Simulation summary

r²SCAN run on La2Ir3Pd2B4 in Fmmm finished: formation energy = -0.7 eV per atom
Tersoff (force field) run on ordered Si0.5Ge0.5 in P63mc, biaxial ε∥ = +1%, (10-10) plane finished: lowest zone-center optical phonon frequency (negative if imaginary) = 86.82 cm-1
GGA-PBEsol run on MgHg2STe2 in I-4m2, biaxial ε∥ = -0.5%, (110) plane finished: theoretical band gap = 0.2 eV
HSE06 run on orthorhombic Ca2Si in Pnma finished: phonon thermal conductivity along a at 300 K from the BTE with HSE06 force constants = 2.26 W/(m K), lattice thermal conductivity along the b axis at 300 K from the Boltzmann transport equation with HSE06 = 2.51 W/(m K), HSE06 lattice thermal conductivity κ_lat in the c direction at 300 K from the phonon Boltzmann equation = 2.49 W/(m K), phonon MFP at 50% of cumulative κL at 300 K from the HSE06 Boltzmann transport equation = 12.3 nm, average isotopically pure lattice thermal conductivity at 300 K (BTE, HSE06) = 2.44 W/(m K), 4ph share of heat-carrying phonon scattering at T = 300 K in HSE06 = 6.9 %
r²SCAN run on Tm2Ge2O7 in P41212 finished: √⟨u_c²⟩ of Tm at 298 K = 0.063 angstrom, u_rms of Tm perpendicular to c at 298 K = 0.063 angstrom, √⟨u_c²⟩ of Ge at 298 K = 0.068 angstrom, u_rms of Ge perpendicular to c at 298 K = 0.060 angstrom, √⟨u_c²⟩ of O at 298 K = 0.086 angstrom, u_rms of O perpendicular to c at 298 K = 0.088 angstrom
r²SCAN run on CrSrF4 in I4/mcm, spin polarization neglected finished: energy relative to the FM-initialized state = 3671 meV per Cr atom
r²SCAN run on Ru7Sr2B8 in P42/m finished: 4d-projected local density of states at the Fermi level per eV per strontium atom = 0.14, 4d-projected local density of states at the Fermi level per eV per ruthenium atom = 0.49, 2p-projected local density of states at the Fermi level per eV per boron atom = 0.095
OFR2 run on LuNbS4 in P2/c finished: theoretical band gap = 0.7 eV